1. AlTiSe3 (P21/m): r2SCAN+rVV10 (remark: the magnetic order is undecided) largest atom-resolved magnetic moment 0.81 μB, magnetisation μ0M 0.10 T, magnitude of the spin polarization at the Fermi level 100 %, energy by which FM order is favored over the best competing order 1 meV per magnetic atom
2. ScTiN2 (R-3m): GGA-PBEsol cell volume per atom 10.1 A^3/atom
3. CsDy2Ag3Te5 (Cmcm): HSE (remark: 4f levels left out) computed band-gap energy 1.63 eV
4. Sr3BiMnFeTa2O12 (Cc), (0 0 1) slab: r²SCAN (remark: may be polar) surface energy σ 1.07 J/m²
5. LaHf2Al4 (I4/mmm), on the lattice of LaNb2Al4: HISS+SOC computed band-gap energy 0.00 eV
6. SrBe13 (Fm-3c): r²SCAN λep 0.18, partial λ of the lowest three phonon branches relative to λ_tot 4 %, superconducting transition temperature 0.00 K, anisotropic Tc 0.00 K, electronic heat capacity coefficient renormalised by electron-phonon coupling 3.9 mJ/(K² mol of formula units), electronic density of states N(EF) for both spin directions 0.10 per eV per atom
7. PtSnSe (Pca21), V_Pt defect, in the growth that favours it most: r2SCAN with HSE06 band edges (remark: further charges may be stable) defect formation energy ΔHD,q (q = 0, EF = EV) 2.10 eV, defect formation energy ΔHD,q (q = -1, EF = EV) 2.75 eV, defect formation energy ΔHD,q (q = -2, EF = EV) 3.58 eV, defect formation energy ΔHD,q (q = -3, EF = EV) 4.56 eV
8. Ta2Te3 (C2/m): r²SCAN superconducting gap Δ 0.085 meV, London penetration depth λL 150 nm, coherence length 480 nm, electronic heat capacity coefficient renormalised by electron-phonon coupling 5.7 mJ/(K² mol of formula units), electronic density of states N(EF) for both spin directions 0.33 per eV per atom, plasma frequency 1.6 eV
9. BiMg2RhO6 (R3): r²SCAN elastic constant C15 2.4 GPa
10. La2Ni2Al3 (C2/m): r²SCAN electronic DOS at the Fermi energy 0.69 per eV per atom
11. Ba7Bi8TeCl40 (P2): HSEsol bandgap calculated with spin–orbit coupling (SOC) 1.40 eV, ρ 3.63 g/cm3, decomposition energy ΔEd (compound minus competing phases) 91 meV atom⁻¹
12. Ba2Pt3Zn (Pmm2): r²SCAN elastic constant C44 22.8 GPa, elastic constant C55 21.1 GPa, elastic constant C66 24.3 GPa
13. 2D heterostructure SnSe/ZnPS3: r2SCAN+rVV10 interlayer binding energy 16.14 meV Å⁻², vertical distance between the layers 3.465 Å, interlayer dipole step 0.065 eV
14. SrPd4Al8 (I4/mmm): r²SCAN (remark: metallic, and in good metals electrons carry most of the heat) bulk-to-shear modulus ratio 1.63, longitudinal sound velocity 6.19 km s⁻¹, transverse speed of sound 3.60 km s⁻¹, average speed of sound 3.99 km s⁻¹, Debye characteristic temperature 467 K, κ_min 1.1 W/(m·K)
15. Yb2Te4O11 (C2/c): r²SCAN VB effective density of states at 300 K 9e+19 cm^-3, energy separation to the next valence band of the same spin 0.06 eV, depth of the opposite-spin valence-band top below the VBM 0.04 eV
16. Ni2Pd5Pt2 (C2/m): r2SCAN+SOC MCA constant 1.23 MJ/m³, E_MCA 0.49 meV per magnetic atom, μ₀H_K 7.8 T, magnetic hardness parameter 3.14, theoretical (BH)_max 31 kJ/m³, total spin magnetisation (μ₀M_spin) 0.40 T